Computed values

Task: estimate the r2SCAN + spin-orbit coupling result for FNa2NbO3 in P4/nmm.
Answer: valence-band spin-splitting energy 0.00 meV, linear-in-k valence-band spin-splitting parameter 0.00 eV Å, spin-orbit-induced spin splitting in the conduction band 0.00 meV and CB spin-splitting coefficient α 0.00 eV Å

Task: estimate the r2SCAN + spin-orbit coupling result for IrSSi in P2_1/c.
Answer: valence-band spin-splitting energy 0.00 meV, linear-in-k valence-band spin-splitting parameter 0.00 eV Å, spin-orbit-induced spin splitting in the conduction band 0.00 meV and CB spin-splitting coefficient α 0.00 eV Å

Q: What does r2SCAN + spin-orbit coupling give for C10H6F3LiN6 in P-1?
A: The valence-band spin-splitting energy is 0.00 meV, the linear-in-k valence-band spin-splitting parameter is 0.00 eV Å, the spin-orbit-induced spin splitting in the conduction band is 0.00 meV and the CB spin-splitting coefficient α is 0.00 eV Å.

Q: What does r2SCAN + spin-orbit coupling give for cesium hydrogen selenide in P2_1/m?
A: The valence-band spin-splitting energy is 0.00 meV, the linear-in-k valence-band spin-splitting parameter is 0.00 eV Å, the spin-orbit-induced spin splitting in the conduction band is 0.00 meV and the CB spin-splitting coefficient α is 0.00 eV Å.

Q: What does r2SCAN + spin-orbit coupling give for C4H4BaO6 in P21/c?
A: The valence-band spin-splitting energy is 0.00 meV, the linear-in-k valence-band spin-splitting parameter is 0.00 eV Å, the spin-orbit-induced spin splitting in the conduction band is 0.00 meV and the CB spin-splitting coefficient α is 0.00 eV Å.

Q: What does r2SCAN + spin-orbit coupling give for Sr3SbAs in P21/c?
A: The valence-band spin-splitting energy is 0.00 meV, the linear-in-k valence-band spin-splitting parameter is 0.00 eV Å, the spin-orbit-induced spin splitting in the conduction band is 0.00 meV and the CB spin-splitting coefficient α is 0.00 eV Å.

Task: estimate the r2SCAN + spin-orbit coupling result for Cu2SiS3 in Imm2.
Answer: valence-band spin-splitting energy 3 meV, linear-in-k valence-band spin-splitting parameter 0.12 eV Å and spin-orbit-induced spin splitting in the conduction band 0.00 meV

Task: estimate the r2SCAN + spin-orbit coupling result for Ca2O6RhSb in P2_1/c.
Answer: valence-band spin-splitting energy 0.00 meV, linear-in-k valence-band spin-splitting parameter 0.00 eV Å, spin-orbit-induced spin splitting in the conduction band 0.00 meV and CB spin-splitting coefficient α 0.00 eV Å

Q: What does r2SCAN + spin-orbit coupling give for Br2FY2 in C2/m?
A: The valence-band spin-splitting energy is 0.00 meV, the linear-in-k valence-band spin-splitting parameter is 0.00 eV Å, the spin-orbit-induced spin splitting in the conduction band is 0.00 meV and the CB spin-splitting coefficient α is 0.00 eV Å.

Q: What does r2SCAN + spin-orbit coupling give for K2Pb2Se6U in C2/m?
A: The valence-band spin-splitting energy is 0.00 meV, the linear-in-k valence-band spin-splitting parameter is 0.00 eV Å, the spin-orbit-induced spin splitting in the conduction band is 0.00 meV and the CB spin-splitting coefficient α is 0.00 eV Å.

Task: estimate the r2SCAN + spin-orbit coupling result for BaK2S4Zn2 in C2/m.
Answer: valence-band spin-splitting energy 0.00 meV, linear-in-k valence-band spin-splitting parameter 0.00 eV Å, spin-orbit-induced spin splitting in the conduction band 0.00 meV and CB spin-splitting coefficient α 0.00 eV Å

Q: What does r2SCAN + spin-orbit coupling give for Ga2Si2O7 in C2/m?
A: The valence-band spin-splitting energy is 0.00 meV, the linear-in-k valence-band spin-splitting parameter is 0.00 eV Å, the spin-orbit-induced spin splitting in the conduction band is 0.00 meV and the CB spin-splitting coefficient α is 0.00 eV Å.

Q: What does r2SCAN + spin-orbit coupling give for As2Cu in P2_1/c?
A: The valence-band spin-splitting energy is 0.00 meV, the linear-in-k valence-band spin-splitting parameter is 0.00 eV Å, the spin-orbit-induced spin splitting in the conduction band is 0.00 meV and the CB spin-splitting coefficient α is 0.00 eV Å.

Q: What does r2SCAN + spin-orbit coupling give for Ag2BaS2 in I4/mmm?
A: The valence-band spin-splitting energy is 0.00 meV, the linear-in-k valence-band spin-splitting parameter is 0.00 eV Å, the spin-orbit-induced spin splitting in the conduction band is 0.00 meV and the CB spin-splitting coefficient α is 0.00 eV Å.

Task: estimate the r2SCAN + spin-orbit coupling result for Br8Rb6Sr in R-3.
Answer: valence-band spin-splitting energy 0.00 meV, linear-in-k valence-band spin-splitting parameter 0.00 eV Å, spin-orbit-induced spin splitting in the conduction band 0.00 meV and CB spin-splitting coefficient α 0.00 eV Å

Q: What does r2SCAN + spin-orbit coupling give for lanthanum niobate in I4_1/amd?
A: The valence-band spin-splitting energy is 0.00 meV, the linear-in-k valence-band spin-splitting parameter is 0.00 eV Å, the spin-orbit-induced spin splitting in the conduction band is 0.00 meV and the CB spin-splitting coefficient α is 0.00 eV Å.

Q: What does r2SCAN + spin-orbit coupling give for FrO4Re in I4_1/a?
A: The valence-band spin-splitting energy is 0.00 meV, the linear-in-k valence-band spin-splitting parameter is 0.00 eV Å, the spin-orbit-induced spin splitting in the conduction band is 0.00 meV and the CB spin-splitting coefficient α is 0.00 eV Å.

Q: What does r2SCAN + spin-orbit coupling give for KHgTlTe in F-43m?
A: The valence-band spin-splitting energy is 310 meV and the spin-orbit-induced spin splitting in the conduction band is 460 meV.

Q: What does r2SCAN + spin-orbit coupling give for C3CsN3O in P2_1/c?
A: The valence-band spin-splitting energy is 0.00 meV, the linear-in-k valence-band spin-splitting parameter is 0.00 eV Å, the spin-orbit-induced spin splitting in the conduction band is 0.00 meV and the CB spin-splitting coefficient α is 0.00 eV Å.

Q: What does r2SCAN + spin-orbit coupling give for As2Na8Po in Immm?
A: The valence-band spin-splitting energy is 0.00 meV, the linear-in-k valence-band spin-splitting parameter is 0.00 eV Å, the spin-orbit-induced spin splitting in the conduction band is 0.00 meV and the CB spin-splitting coefficient α is 0.00 eV Å.

Task: estimate the r2SCAN + spin-orbit coupling result for C10H8Ag3ClN2O4S2 in C2/c.
Answer: valence-band spin-splitting energy 0.00 meV, linear-in-k valence-band spin-splitting parameter 0.00 eV Å, spin-orbit-induced spin splitting in the conduction band 0.00 meV and CB spin-splitting coefficient α 0.00 eV Å

Task: estimate the r2SCAN + spin-orbit coupling result for RbAs2Se4 in P-1.
Answer: valence-band spin-splitting energy 0.00 meV, linear-in-k valence-band spin-splitting parameter 0.00 eV Å, spin-orbit-induced spin splitting in the conduction band 0.00 meV and CB spin-splitting coefficient α 0.00 eV Å

Task: estimate the r2SCAN + spin-orbit coupling result for CdC2O4·3H2O in P-1.
Answer: valence-band spin-splitting energy 0.00 meV, linear-in-k valence-band spin-splitting parameter 0.00 eV Å, spin-orbit-induced spin splitting in the conduction band 0.00 meV and CB spin-splitting coefficient α 0.00 eV Å

Task: estimate the r2SCAN + spin-orbit coupling result for BeS2Zn in Pmn2_1.
Answer: valence-band spin-splitting energy 0.00 meV and spin-orbit-induced spin splitting in the conduction band 0.00 meV